Computed values

CeIn5B6O18 (space group P-3); r²SCAN (remark: the magnetic order is undecided); magnetic moment 1.00 μB/formula unit
Ni3Co3Cr2 (space group Fmmm); r²SCAN (remark: doubtful: the cells may be in different spin or electronic states, so their differences needn't come from the stated change; another spin order may be lower); magnetic moment 7.81 μB/formula unit